Q: What does DFT-r2SCAN give for Ag18 N6 O18 Pd1 Se5 (P3, #143) (spin-restricted)?
A: The formation energy is -0.02 eV per atom.

Task: estimate the DFT-r2SCAN result for CuInSeS (I212121) (1 + 1 superlattice).
Answer: formation energy -0.60 eV per atom

Task: estimate the r2SCAN+rVV10 result for Na2 Pb1 Te4 U1 (P2/m, #10).
Answer: formation energy -0.96 eV per atom

Task: estimate the DFT-r2SCAN result for tin(IV) fluoride (I4_1/amd, #141).
Answer: formation energy -2.62 eV per atom
Experiment gives SnF4 (I4/mmm) a formation enthalpy of -1188 kJ/mol, or -2.463 eV/atom (298.15 K).

Q: What does DFT-r2SCAN give for Ti2ZnN MAX phase?
A: The formation energy is -1.15 eV per atom.

Task: estimate the rSCAN result for V2CGe (P63/mmc).
Answer: formation energy -0.57 eV per atom

Task: estimate the DFT-PBEsol result for N1 Sn1 Ti2 (P6_3/mmc, #194).
Answer: formation energy -1.23 eV per atom

Task: estimate the r2SCAN+SOC result for In3BPSb3 (R3m).
Answer: formation energy 0.07 eV per atom

Q: What does DFT-r2SCAN give for B2 Nb4 S1 Sn1 (P-6m2, #187)?
A: The formation energy is -0.76 eV per atom.

Q: What does DFT-r2SCAN give for Al3 Ta3 Ti1 (P-6m2, #187)?
A: The formation energy is -0.29 eV per atom.

Task: estimate the DFT-r2SCAN result for Eu1 Pd1 Sn1 (Pnma, #62).
Answer: formation energy -0.86 eV per atom

Task: estimate the OFR2 result for Co1 W2 (I4/mcm, #140) (remark: doubtful: it includes the strain energy of another functional's geometry).
Answer: formation energy 0.01 eV per atom

Q: What does DFT-r2SCAN give for CoPd4Pt4 (I4/mmm)?
A: The formation energy is -0.06 eV per atom.

Q: What does BLYP give for NbSiSb (P4/nmm)?
A: The formation energy is -0.20 eV per atom.

Q: What does r2SCAN+U give for Sr2LaCoO5 (C2)?
A: The formation energy is -2.77 eV per atom.

Q: What does DFT-r2SCAN give for C5 Cl2 La4 (C2/m, #12)?
A: The formation energy is -1.04 eV per atom.

Q: What does DFT-PBEsol give for copper germanide (P6_3/mmc, #194)?
A: The formation energy is -0.04 eV per atom.

Q: What does DFT-r2SCAN give for Cd3 K1 Rh1 (Cmmm, #65)?
A: The formation energy is -0.03 eV per atom.

Task: estimate the rMS-RPBEl result for Ga4 Pd2 Sc3 (P-6, #174).
Answer: formation energy -0.84 eV per atom

Task: estimate the r2SCAN+U result for Ag4 Ni3 O10 Sb2 (C2/m, #12).
Answer: formation energy -1.13 eV per atom

Q: What does DFT-PBEsol give for Ba3SrPt4Ni4 (Pmm2)?
A: The formation energy is -0.41 eV per atom.

Task: estimate the GAM result for Ca1 Ge1 Si1 Zn2 (I-4m2, #119).
Answer: formation energy 0.09 eV per atom

Task: estimate the DFT-r2SCAN result for a substitutionally disordered alloy of Ti2Sc2Co4Ge7 (I4/mmm, #139).
Answer: formation energy -0.50 eV per atom

Task: estimate the DFT-r2SCAN result for NpCuAsH (P4/nmm).
Answer: formation energy -0.73 eV per atom

Q: What does DFT-r2SCAN give for La2Mg4CuAu (Amm2)?
A: The formation energy is -0.36 eV per atom.

Q: What does DFT-PBEsol give for Cr3 W2 (C2/m, #12)?
A: The formation energy is 0.10 eV per atom.

Q: What does DFT-r2SCAN give for Ca4ZrTi3Si4O20 (P-1)?
A: The formation energy is -3.35 eV per atom.

Q: What does r2SCAN+D3(BJ) give for Al1 Cl6 Rh1 (C2, #5)?
A: The formation energy is -1.39 eV per atom.

Task: estimate the PET-MAD-S 1.6 (machine-learned potential) result for Al1 Si2 Y2 (Immm, #71).
Answer: formation energy -0.79 eV per atom

Q: What does r2SCAN+U give for tungsten dioxide (P4_2/mnm, #136)?
A: The formation energy is -1.99 eV per atom.
Experimentally, WO2 (P21/c) has a formation enthalpy of -2.006 eV/atom.

Q: What does DFT-r2SCAN give for Au2 Pt1 Sc4 Zn1 (R-3m, #166)?
A: The formation energy is -0.87 eV per atom.

Q: What does DFT-PBEsol give for Hf5 Si3 (P6_3/mcm, #193)?
A: The formation energy is -0.81 eV per atom.
Measurements on it find a formation enthalpy of -559 kJ/mol (298 K).